Computed values

compound, symmetry, functional, result
Ag2GeS4Sr, I-42m, r2SCAN, cell volume 361.1 Å³; number of atoms in the cell 16; volume per atom 22.57 Å³
CaNiZn intermetallic, Imma, PET-OMat-S (machine-learned potential), unit cell volume (12 atoms) 211.8 Å³; volume per atom 17.65 Å³
BCl14CsZr6, Cmce, r2SCAN+rVV10, unit cell volume (Z = 4) 2094 Å³
copper germanide Cu3Ge, Pm-3m, PET-MAD-S 1.6 (machine-learned potential), cell volume V (4 atoms) 49.56 Å³; volume per atom 12.39 Å³
barium boride BaB6, Pm-3m, PBEsol, volume of the conventional unit cell 76.34 Å³; number of atoms in the cell 7
ordered In0.5GaAl0.5O3, R3, MACE-MPA-0+D3(BJ) (machine-learned potential), unit-cell volume (hexagonal axes) 306.4 Å³; number of atoms in the cell 30
magnesium molybdenum oxide MgMoO4, C2/c, r2SCAN+D3(BJ)-ATM, conventional cell volume 268.7 Å³; number of atoms in the cell 24
lead tin mercury sulfide Pb2Sn2HgS5, Cm, rev-vdW-DF2, conventional cell volume (Z = 2) 529.3 Å³; volume per atom 26.47 Å³
ScAuO2, R-3m, LDA, unit-cell volume (hexagonal axes) 158.2 Å³; number of formula units Z 3
zirconium vanadium nitride ZrV4N5, Immm, MACE-MPA-0 (machine-learned potential), unit-cell volume (Z = 2) 189.2 Å³
magnesium selenide MgSe, I4/mcm, r2SCAN, unit cell volume (16 atoms) 440.6 Å³; volume per atom 27.54 Å³
WZ AsGa, -, PET-OMAD-S+D3(BJ) (machine-learned potential), unit cell volume 87.92 Å³; number of formula units Z 2
LiAu7 intermetallic, Fm-3m, r2SCAN, unit-cell volume 548.8 Å³; number of atoms in the cell 32; volume per atom 17.15 Å³
BaFeSnTe4, I-4, PBE, cell volume 536.2 Å³; number of atoms in the cell 14
cesium potassium palladium fluoride Cs2KPdF6, I4/mmm, r2SCAN, unit-cell volume 382.4 Å³; number of atoms in the cell 20
delafossite CuInO2, -, revPBE, "unit cell volume (hexagonal axes, 12 atoms) 177.5 Å³"